First-principles data

compound & space group & functional & remark & net magnetic moment [μB/formula unit] \\
\hline
monoclinic Tl$_{2}$TeI$_{6}$ & P2$_{1}$/c & r2SCAN+rVV10 & - & 0.00 \\
tetragonal VMn$_{2}$Rh & P4/mmm & r2SCAN meta-GGA & - & 4.25 \\
rhombohedral CdGeTe$_{2}$ & R3m & r2SCAN+rVV10 & - & 0.00 \\
monoclinic Ba$_{2}$Hg$_{3}$Ni$_{7}$O$_{14}$ & C2/m & PBE+U & another spin order may be lower & 3.98 \\
tetragonal Zr$_{4}$V$_{3}$CrAs$_{4}$ & P4/mmm & r2SCAN meta-GGA & - & 0.00 \\
rhombohedral K$_{3}$NaBaSb$_{2}$ & R3m & r2SCAN+rVV10 & - & 0.00 \\
orthorhombic WMnB$_{2}$ & Amm2 & r2SCAN meta-GGA & - & 0.00 \\
chalcopyrite CuAlSe$_{2}$ & I$\bar{4}$2d & r2SCAN meta-GGA & - & 0.00 \\